Calculated properties

tetragonal Ta-Mo-Cr compound Ta5Mo4Cr (P4/mmm) by r2SCAN meta-GGA -> density of states at the Fermi level with spin-orbit coupling 0.67 per eV per atom
IrGa3 (P42/mnm), electrons by r2SCAN+SOC (remark: The undoped crystal's own electrons and holes change the coefficient by 10 μV/K or more up to 10¹⁹ per cm³ at 300 K, up to 10²⁰ at 600 K and up to 10²⁰ at 900 K, and the second set's often at heavier doping and lower temperature too. Those values, of which some even have their sign reversed, hang on the gap, and on giving electrons and holes the same relaxation time. HSE06 gives these bands no gap) -> thermoelectric power (TEP) at 300 K with doping of 1e+18 per cubic centimetre 20 μV/K, thermoelectric power (TEP) at 300 K with doping of 1e+19 per cubic centimetre -31 μV/K, thermoelectric power (TEP) at 300 K with doping of 1e+20 per cubic centimetre -65 μV/K, thermoelectric power (TEP) at 300 K with doping of 1e+21 per cubic centimetre -48 μV/K